compound & symmetry & method & result & experiment \\
\hline
anticotunnite Na$_{2}$S & - & r2SCAN & energy above hull 35 meV/atom; cohesive energy 2.94 eV/atom; density 2.04 g/cm³ & Na2S (C1, Fm-3m): density 1.856 g/cm³; Na2S (Fm-3m): cohesive energy 2.94 eV per atom (heats of formation) \\
EuNaPS$_{4}$ & P2$_{1}$/m, monoclinic & r2SCAN & energy above hull 10 meV/atom; cohesive energy 3.90 eV/atom; density 3.27 g/cm³ & - \\
C$_{3}$H$_{8}$NaO$_{6}$P & P2$_{1}$/c, monoclinic & r²SCAN+rVV10 & energy above hull 176 meV/atom; cohesive energy 4.37 eV/atom; density 1.86 g/cm³ & - \\
CaGaRbTe$_{3}$ & Cmcm, orthorhombic & r²SCAN+rVV10 & energy above hull 34 meV/atom; cohesive energy 3.44 eV/atom; density 4.54 g/cm³; formation energy with spin-orbit coupling -1.168 eV/atom & - \\